Co7Al12 in P-1 / r2SCAN / ΔEf -0.39 eV/atom